Formula  Space group  Method  Result
trigonal Ta₂Nb₂CN  P3m1, No. 156  LDA  unit cell volume 79.80 Å³; number of atoms in the cell 6; volume per atom 13.30 Å³
GeC  Imm2  HSE06  unit-cell volume (Z = 6) 144.8 Å³
tetragonal Cs₃Ca₂Br₇  I4/mmm, No. 139  r2SCAN  volume of the conventional unit cell 952.6 Å³; number of formula units Z 2
monoclinic ZrGeO₄ (zirconium germanate)  P2₁/c, No. 14  rigid-ion Morse (force field)  unit cell volume 132.2 Å³; number of atoms in the cell 12; volume per atom 11.01 Å³
tetragonal Lu₂FeGaC  P4/mmm, No. 123  vdW-DF2  unit cell volume (Z = 1) 89.84 Å³
Mn6CoOs  Cmmm  r2SCAN  unit cell volume (Z = 2) 215.2 Å³
tetragonal Sc₅SbTe₄  I4/m, No. 87  r2SCAN  cell volume 510.4 Å³; number of atoms in the cell 20; volume per atom 25.52 Å³
tetragonal CaCo₂Ge₂  I4/mmm, No. 139  PBE  conventional cell volume 163.6 Å³; number of formula units Z 2
orthorhombic Hf₂CSi  Pmmn, No. 59  PBE  unit cell volume (Z = 2) 127.1 Å³
monoclinic ordered In₀.₃₇₅Ga₀.₅Al₀.₁₂₅P  Pm, No. 6  PBEsol  cell volume V (16 atoms) 352.8 Å³
tetragonal ZrGa  P4/mmm, No. 123  PET-OMAD-S (machine-learned potential)  unit cell volume (2 atoms) 36.27 Å³
monoclinic AgNiO₂ (silver nickelate)  C2/m, No. 12  PBEsol  volume of the unit cell 179.9 Å³; number of atoms in the cell 16
trigonal MgCdZn₄Te₆  P3m1, No. 156  PBEsol  volume of the unit cell 357.5 Å³; number of atoms in the cell 12; volume per atom 29.79 Å³
rock-salt AgCl  Fm-3m  PET-OMAD-S+D3(BJ) (machine-learned potential)  cell volume V (Z = 4) 154.6 Å³
NaSc3Se4  R-3m  r2SCAN+rVV10  cell volume (hexagonal axes, Z = 3) 511.4 Å³; volume per atom 21.31 Å³
triclinic Y₂TaTe₅  P1̄, No. 2  r2SCAN+rVV10  unit cell volume 1997 Å³; number of atoms in the cell 64
Gd2BiAuO6  P-1  r2SCAN  volume of the conventional unit cell (Z = 1) 144.3 Å³; volume per atom 14.43 Å³
orthorhombic CSe₂ (carbon diselenide)  Pnma, No. 62  HSE06+D3  cell volume V 400.1 Å³; number of formula units Z 4
monoclinic CaFeO₂Cl  P2₁/m, No. 11  r2SCAN+U  unit-cell volume 297.8 Å³; number of formula units Z 4
akimotoite (magnesium metasilicate)  R3̄, No. 148  SevenNet-l3i5 (machine-learned potential)  cell volume (hexagonal axes, 30 atoms) 271.8 Å³
rhombohedral CsTlPb₂Cl₆  R3, No. 146  AM05  unit cell volume (hexagonal axes) 1048 Å³; number of formula units Z 3
orthorhombic Ta₃NbNi₂  Fmm2, No. 42  PBEsol  unit-cell volume 365.4 Å³; number of formula units Z 4; volume per atom 15.22 Å³
monoclinic WO₃ (tungstic oxide)  P2₁/c, No. 14  r2SCANh  unit cell volume 211.7 Å³; number of formula units Z 4
hexagonal MoSeTe  P6̄m2, No. 187  LDA  unit-cell volume (Z = 2) 131.6 Å³
MgY2NiAu  Cmmm  optB86b-vdW  cell volume V 430.9 Å³; number of atoms in the cell 20
Sc4CSb2  I4/mmm  OFR2  conventional cell volume (Z = 2) 287.6 Å³; volume per atom 20.54 Å³
tetragonal CsK₂MnO₄  I4̄2m, No. 121  HSE06  unit cell volume 322.7 Å³; number of atoms in the cell 16
Ba3Pd2As4  C2/m  r2SCAN+rVV10  unit-cell volume 470.0 Å³; number of formula units Z 2
tetragonal ordered Mg₀.₅Zn₀.₅Se  P4̄m2, No. 115  PET-OMat-S (machine-learned potential)  volume of the conventional unit cell 101.1 Å³; number of atoms in the cell 4; volume per atom 25.28 Å³
NiAu2InSn  P3m1  PET-MAD-S 1.6 (machine-learned potential)  volume of the unit cell (5 atoms) 98.85 Å³; volume per atom 19.77 Å³
rhombohedral Pb₄CdSTe₄  R3̄m, No. 166  LDA  unit cell volume (hexagonal axes) 879.3 Å³; number of formula units Z 3
Au3Sb  I4/mmm  MS-PBEl  volume of the unit cell (Z = 2) 150.9 Å³